{"formula": "La2Y2Pb2C", "sg": "No. 139", "xc": "r2SCAN", "states at Fermi level with spin-orbit coupling [per eV per atom]": 0.07}
{"formula": "ErPt2Si", "sg": "Pnma", "xc": "r2SCAN", "states at Fermi level with spin-orbit coupling [per eV per atom]": 0.34}
{"formula": "La2BiN", "sg": "P4/nmm", "xc": "r2SCAN+rVV10", "states at Fermi level with spin-orbit coupling [per eV per atom]": 0.10}
{"formula": "Y5In2Sn", "sg": "No. 140", "xc": "r2SCAN", "states at Fermi level with spin-orbit coupling [per eV per atom]": 0.77}
{"formula": "YAgSn3", "sg": "No. 57", "xc": "r2SCAN", "states at Fermi level with spin-orbit coupling [per eV per atom]": 0.43}
{"formula": "Cr2AsTe6", "sg": "P-31m", "xc": "r2SCAN+rVV10", "states at Fermi level with spin-orbit coupling [per eV per atom]": 0.38}
{"formula": "Au2PdAl", "sg": "No. 123", "xc": "r2SCAN", "states at Fermi level with spin-orbit coupling [per eV per atom]": 0.47}
{"formula": "YHf2N3", "sg": "No. 164", "xc": "r2SCAN", "states at Fermi level with spin-orbit coupling [per eV per atom]": 0.25, "cohesive energy with spin-orbit coupling [eV/atom]": 7.02}
{"formula": "MgPd6Au", "sg": "No. 123", "xc": "r2SCAN", "states at Fermi level with spin-orbit coupling [per eV per atom]": 1.01}
{"formula": "Rh2NiSn", "sg": "No. 139", "xc": "r2SCAN", "states at Fermi level with spin-orbit coupling [per eV per atom]": 0.68}
{"formula": "ZrPd12Sn3", "sg": "P4/mmm", "xc": "r2SCAN", "states at Fermi level with spin-orbit coupling [per eV per atom]": 0.24}
{"formula": "NiTeF2", "sg": "P2/c", "xc": "r2SCAN+rVV10", "states at Fermi level with spin-orbit coupling [per eV per atom]": 0.16}
{"formula": "LaScAu2", "sg": "P4/mmm", "xc": "r2SCAN", "states at Fermi level with spin-orbit coupling [per eV per atom]": 0.61}
{"formula": "Ta2MnCo", "sg": "No. 225", "xc": "r2SCAN", "states at Fermi level with spin-orbit coupling [per eV per atom]": 0.32, "cohesive energy with spin-orbit coupling [eV/atom]": 5.88}
{"formula": "Cu5Au4", "sg": "P-1", "xc": "r2SCAN", "states at Fermi level with spin-orbit coupling [per eV per atom]": 0.29}
{"formula": "SrIrIn4", "sg": "No. 63", "xc": "r2SCAN", "states at Fermi level with spin-orbit coupling [per eV per atom]": 0.42}